First-principles data

Task: estimate the HSE06 result for the (001) PuBr3-type dysprosium trichloride surface (top layer Cl, then DyCl, from the bulk band edges) (remark: 4f levels left out).
Answer: surface ionization energy 8.66 eV

Task: estimate the r2SCAN+rVV10 result for the (331) face of vacancy-ordered double perovskite rubidium hexachloropalladate(IV) (top layer 2 Cl, then RbCl, from the bulk band edges).
Answer: surface ionization energy 7.42 eV

Task: estimate the r²SCAN result for the (001) face of monoclinic Zn₂MoO₄(SeO₃) (P2₁) (top layer ZnO, then O, from the bulk band edges).
Answer: surface ionization energy 7.91 eV

Q: What does r2SCAN+rVV10 give for the (101) tetragonal AgCd₂InS₄ surface (I4̄2m) (top layer a half layer of Ag, then S, from the bulk band edges)?
A: The surface ionization energy is 6.05 eV.

Q: What does r²SCAN give for the (201̄) monoclinic Cu₂ZnGeTeS₃ surface (Cm) (top layer Cu₂TeS, then Zn, from the bulk band edges)?
A: The surface ionization energy is 5.19 eV.

Q: What does r2SCAN+rVV10 give for the (0001) tetradymite-type Bi₂Te₂Se surface (R3̄m) (top layer Te, then Bi, from the bulk band edges)?
A: The surface ionization energy is 5.19 eV.

Task: estimate the HSE06 result for the (010) monoclinic Ba₄Ga₂O₇ surface (P2₁/c) (top layer Ba, then Ba₂O, from the bulk band edges).
Answer: surface ionization energy 4.58 eV

Q: What does r2SCAN+rVV10 give for the (201) monoclinic ordered In₀.₈Ga₀.₂N surface (P2₁)?
A: The surface ionization energy is 5.35 eV.

Q: What does HSE06 give for the (0001) dolomite-type MgSn(BO₃)₂ surface (top layer a half layer of Mg, then BO₃, from the bulk band edges)?
A: The surface ionization energy is 6.88 eV.

Task: estimate the r²SCAN result for the (112̄0) LiNbO3-type zinc metatitanate surface (top layer 2 O, then O, from the bulk band edges).
Answer: surface ionization energy 7.35 eV

Task: estimate the r²SCAN result for the (110) monoclinic Ga₂Ge₂O₇ surface (C2/m) (top layer 2 O, then Ga, from the bulk band edges).
Answer: surface ionization energy 8.63 eV

Q: What does r2SCAN+rVV10 give for the (010) monoclinic C₁₆H₁₇ClO₂Sn surface (Cc) (top layer H, then H (out of HC), C₂Cl (out of HC₄Cl), H (out of H₂C), C (out of HC₂), HC, HC, HC (out of HC₂), HC (out of H₂C), O, H, HC₂ (out of HC₄Cl), H₃C, C (out of HC), H and Sn, from the bulk band edges)?
A: The surface ionization energy is 6.48 eV.